Crystal; Theory; Cell volume V (hexagonal axes, 30 atoms) [Å³]
ilmenite-type BiNaO3; GGA-PBE; 454.2